DFT results

* Sr6FeRu2O12 (C2/m): r2SCAN+U calculated band gap of the insulating spin channel 2.44 eV
* rhombohedral Al1 O6 Pt1 Sr2 (#166): r²SCAN calculated band gap of the insulating spin channel 2.40 eV
* trigonal In1 O9 Sr3 Ti2 (#164): r²SCAN calculated band gap of the insulating spin channel 3.53 eV